Calculated properties

Calculations on tetragonal Sr₂NiO₃F (P4/nmm, no. 129) with PBEsol yield a cell volume (Z = 2) of 182.5 Å³.
With r2SCAN+D4, we obtain for orthorhombic iodine dioxide fluoride (Pca2₁, no. 29) a cell volume (Z = 4) of 259.2 Å³.
Calculations on wurtzite indium(III) phosphide (P6₃mc, no. 186) with GFN1-xTB (tight binding) yield a cell volume of 106.8 Å³ and a number of atoms in the cell of 4.
Calculations on monoclinic Tl₃Al₇S₁₂ (P2₁, no. 4) with r²SCAN yield a cell volume (44 atoms) of 1093 Å³ and a volume per atom of 24.83 Å³.
Calculations on orthorhombic Ti₂Ir₂SiGe (Pmn2₁, no. 31) with HSE06 yield a cell volume (12 atoms) of 176.3 Å³ and a volume per atom of 14.69 Å³.
Calculations on monoclinic AgNiF₄ (P2₁/c, no. 14) with r2SCAN+U yield a cell volume (Z = 2) of 150.6 Å³.
Calculations on orthorhombic Cu₂ZnO₂ (Pca2₁, no. 29) with r²SCAN yield a cell volume (40 atoms) of 485.6 Å³.
With r2SCAN+rVV10, we obtain for orthorhombic ZrSnTe₃ (Pnma, no. 62) a cell volume of 660.4 Å³ and a number of atoms in the cell of 20.
Calculations on IrSeSO8 (Cm) with r2SCAN+D3(BJ) yield a cell volume of 295.9 Å³ and a number of formula units Z of 2.
Calculations on rhombohedral CdB₂GeO₆ (R3̄, no. 148) with r²SCAN yield a cell volume (hexagonal axes) of 290.8 Å³ and a number of atoms in the cell of 30.
Calculations on Cr3S4-type FeTi₂S₄ (C2/m, no. 12) with PBE yield a cell volume of 228.2 Å³ and a number of atoms in the cell of 14.
With r²SCAN, we obtain for orthorhombic CaPdGa₂Ge (Imm2, no. 44) a cell volume of 188.1 Å³ and a number of atoms in the cell of 10.